DFT results

crystal, space group, method, unit cell volume [Å³], number of formula units Z, volume per atom [Å³]
La3Te4, No. 220, optB86b-vdW, 888.7, 4, 31.74